Calculated properties

[r2SCAN] monoclinic SnAu8Ag2 in C2/m: enthalpy of formation = -0.03 eV atom⁻¹
[r2SCAN] cubic Ru2Mo3N in P4_132: Mo 4d orbital occupancy per atom = 5.0, occupied Mo 4d band centre relative to EF = -3.03 eV, Ru 4d orbital occupancy per atom = 7.1, occupied Ru 4d band centre relative to EF = -3.13 eV, N 2p orbital occupancy per atom = 4.0, occupied N 2p band centre relative to EF = -6.32 eV
[r2SCAN] orthorhombic AgLa2Ca in Immm: R(450 nm) = 60 %, R(550 nm) = 68 %, R(633 nm) = 66 %, R(650 nm) = 66 %
[PBEsol] tetragonal Al4La in I4/mmm: lowest Γ-point phonon frequency excluding acoustic modes (imaginary reported as negative) = 118.5 cm-1
[r2SCAN+rVV10] monoclinic AmCuCl6 in C2/m: in-plane hole mass = 1.8 m0, hole density-of-states effective mass = 4.1 m0, effective density of states at the valence band edge at 300 K = 2e+20 per cm³, E(VB) − E(VB−1) in the spin channel of the valence-band maximum = 0.35 eV, absolute energy difference between the majority- and minority-spin VBMs = 0.29 eV
[r2SCAN] hexagonal Bi2CrSc6 in P-62m: elastic stiffness C11 = 124 GPa, elastic stiffness C12 = 40.0 GPa, elastic stiffness C13 = 38.3 GPa, elastic stiffness C33 = 101 GPa, elastic stiffness C44 = 49.3 GPa
[r2SCAN+rVV10 with HSE06 band edges] BaCaZnP2 in Cmc21, Zn vacancy, in the growth that favours it most (remark: further charges may be stable): formation energy with the Fermi level at midgap = 1.26 eV
[HSE06] C6H8Cl2N2Ni in P2/c, at 3 GPa: computed Eg^dir = 3.662 eV
[PET-OMAD-S (machine-learned potential)] HfZrMo2 in P4/mmm (remark: without LO-TO splitting): highest phonon wavenumber at q = 0 (without LO–TO splitting) = 207 cm-1
[r2SCAN+rVV10] RuAl(110) in contact with fluorite-structured CdF2(110) (remark: this method failed its lab check): ideal work of separation = 1.46 J m⁻², work of adhesion (lesser of the work of separation and twice the metal surface energy) = 1.46 J m⁻², Young–Dupré contact angle = 117 °
[PBEsol] kotulskite (PdTe) in P6_3/mmc: rigidity modulus = 24 GPa, Young's modulus (Y) = 67 GPa
[r2SCAN with HSE06 band edges] monoclinic GaLa2N3 in C2/c, O_N, Wyckoff position 8f (0.17, 0.32, 0.37), chemical potentials set by the host's decomposition products: formation energy in the -1 charge state with the Fermi level at the valence band maximum = 3.77 eV
[r2SCAN+rVV10] sillimanite (Al2SiO5), Bi_Si, 1 of 4 replaced: net spin magnetisation per cell = 1 μ_B, maximum local spin moment = 0.379 μ_B
[r2SCAN-L] tetragonal Cu2BaP2 in P4/nmm (remark: doubtful: it includes the strain energy of another functional's geometry): enthalpy of formation = -0.56 eV atom⁻¹
[r2SCAN] triclinic C28H24N8O10Zn in P-1: r2SCAN-calculated gap in the absence of spin-orbit effects = 2.26 eV
[HSE06] diamond cubic Si in Fd-3m, Au on Si's site next to interstitial Li (remark: shallow levels aren't counted): most positive stable charge state = 1 e, most negative stable charge state = -2 e
[r2SCAN] orthorhombic Sn2NiCe in Cmcm: volume = 23.1 Å3/atom
[HSE06] monoclinic Ga2Al3P2As3 in Cm: computed band gap Eg = 2.12 eV
[r2SCAN+rVV10] orthorhombic Bi2LaSb2 in Cmcm: electronic density of states N(EF) with SO coupling = 0.42 per eV per atom
[r2SCAN] rhombohedral Mn3WZr2 in R-3m: interband contribution to ε2 at 0.5 eV = 47, interband contribution to ε2 at 0.75 eV = 38, interband contribution to ε2 at 1 eV = 31, interband contribution to ε2 at 1.25 eV = 32, interband contribution to ε2 at 1.5 eV = 37, interband contribution to ε2 at 2 eV = 28
[r2SCAN] monoclinic Zn2CuY8 in C2/m (remark: metallic, and in good metals electrons carry most of the heat): K/μ = 2.33, longitudinal acoustic velocity = 3.96 km s⁻¹, transverse elastic wave velocity vt = 2.07 km s⁻¹, average elastic wave velocity vm = 2.31 km s⁻¹, Debye temp. = 230 K, minimum lattice contribution to the thermal conductivity = 0.50 W/m·K
[r2SCAN+DMFT at 600 K with a fixed double counting, paramagnetic] tetragonal SnPtCo2 in I-4m2, double counting: fixed, kelvin: 600: energy gap from paramagnetic DMFT = 0.0 eV
[r2SCAN] Y2CuAgGa2 in P3m1: computed band gap Eg = 0.00 eV
[r2SCAN] tetragonal In3PdSr(101) in I4mm: surface energy γ = 0.79 J m⁻²